First-principles data

SnCuGe (space group F-43m) by AM05 (remark: doubtful) → DOS within ~0.2 eV of EF 0.485 states/eV per atom, average band velocity magnitude at EF 10.04 10⁵ m/s
Cr8P5 (space group Amm2) by r²SCAN → dNN(Cr–P) 2.32 angstrom
ordered PbS0.25Se0.5Te0.25 (space group Cmmm) by r²SCAN → B0 50 GPa
Ba4RhAg2 (space group C2/m) by r²SCAN → Drude plasma energy ħΩ_p 2.21 eV, Fermi velocity vF (rms) 3.65 ×10⁵ m/s, figure of merit ρ0λ 39.2 ×10⁻¹⁶ Ω m², minimum plasma frequency 1.78 eV, max. plasma freq. 2.41 eV, ρ0λ along the best axis 32.3 ×10⁻¹⁶ Ω m²
Mo2MnVPt4 (space group Cmmm), in the Ta2MnVPt4 lattice by PBEsol → min. optical phonon freq. at Γ (imag. as negative) 78.08 cm-1
Y2MnF8 (space group C2/m) by r2SCAN+U → mean on-site interatomic force constant (IFC) for Y 252 N/m, mean on-site interatomic force constant (IFC) for Mn 102 N/m, mean on-site interatomic force constant (IFC) for F 111 N/m
Ca2MgGaN (space group P4/mmm) by r²SCAN → mean atomic volume 20.3 Å3/atom
Ag3SnP7 (space group P2_1/m), (001) surface plane, top layer 3 Ag, then 3 P, from the bulk band edges by HSE06 → surface electron affinity χ 3.77 eV